Ti2RhAu (P4/mmm, #123) | r2SCAN | real part of the dielectric function at 633 nm: -3.7 | ε2 at 633 nm: 19
TiCuGa2 (P4/mmm) | r2SCAN | closest Cu–Ga contact distance: 2.71 Å | closest Ti–Ga contact distance: 2.71 Å
C8H4N2S2 (P21/c, #14), at a pressure of 2 GPa | HSE06+D3(BJ) | calculated lowest direct bandgap: 3.633 eV | orientationally averaged effective hole mass (harmonic average): 1.873 m_e
BaLa3Se4 (P63/mmc, #194), (10-16) surface plane | r2SCAN+rVV10 | E_vac − EF: 2.7 eV
YSc5P6 (C2/m, #12) | r2SCAN | mean imaginary part of the interband dielectric function from 800 to 2500 nm: 7.6
Li4Sn3O8 (P4132, #213) | r2SCAN | volume per atom: 11 Å³/atom
Sn2Pb3Se2Te3 (R3m, #160) | PBEsol | frequency of the lowest Γ-point optical mode (negative values denote imaginary frequencies): 34.16 cm-1
3R-WS2 (R3m, #160), -2.4% axial strain in the [1-100] direction | GFN1-xTB (tight binding) (remark: doubtful: it relaxed to a cell whose proportions differ from the given one's by over 8%) | frequency of the lowest Γ-point optical mode (negative values denote imaginary frequencies): 309.2 cm-1
SnSi4Ge2C (Pm, #6), +2% equibiaxial strain in (001), other strain components zero | r2SCAN | frequency of the lowest Γ-point optical mode (negative values denote imaginary frequencies): 68.08 cm-1
half-Heusler ZrPdGe | LDA | orientationally averaged effective hole mass (harmonic average): 0.526 m_e | Hill-averaged shear modulus GH: 62.00 GPa | Young's modulus (Voigt–Reuss–Hill average): 164.0 GPa | elastic constant C11: 213.0 GPa | elastic constant C12: 125.0 GPa
CaSc2O4 (I41/amd), Se substituting for O, 1 in 16 | MACE-MPA-0+D3(BJ) (machine-learned potential) | substitutional energy: 4.3 eV
ordered CrTe0.5Se0.5 (P-6m2, #187), (10-10) surface plane | r2SCAN | γ_surf: 0.5 J/m²
Ca2Rh2Ag (Immm) | HSE06 | frequency of the lowest Γ-point optical mode (negative values denote imaginary frequencies): 72.26 cm-1
BaRhSi3 (Fmm2, #42) | LDA | near-Fermi-level density of states (DOS, window half-width ≈ 0.4 eV): 0.423 states/eV per atom
MgZn3Se4 (I-42m) | r2SCAN | mean Mg Bader volume: 6.8 Å3 | mean Zn Bader volume: 14.8 Å3 | mean Se Bader volume: 34.4 Å3
Pd4PtAg3 (C2/m, #12) | r2SCAN | volume per atom: 16 Å³/atom